## CaMn(C3H2O4)2·4H2O (C2/c, monoclinic)
r2SCAN+U+rVV10 results
volume of the conventional unit cell: 1167 Å³
number of atoms in the cell: 128
volume per atom: 9.120 Å³

## Tl2MgF4 (I4/mmm)
r2SCAN results
unit cell volume (14 atoms): 228.4 Å³

## chalcopyrite cadmium silicon arsenide
PET-OMAD-S (machine-learned potential) results
unit cell volume: 379.8 Å³
number of atoms in the cell: 16

## Nb4N3 (Fmmm, orthorhombic)
PET-OMAD-S (machine-learned potential) results
cell volume V (Z = 4): 326.9 Å³

## MgB12C2 (Pm, monoclinic)
r2SCAN results
volume of the conventional unit cell: 119.1 Å³
number of atoms in the cell: 15
volume per atom: 7.940 Å³

## Sr3CaH6F2 (Pm)
r2SCAN results
unit cell volume (12 atoms): 173.0 Å³

## Sr2PdAuZn2 (Pmc21)
SOGGA results
unit-cell volume: 263.5 Å³
number of formula units Z: 2

## IrEu3C4 (C2/m, monoclinic)
r2SCAN+rVV10 results
unit cell volume (Z = 2): 275.0 Å³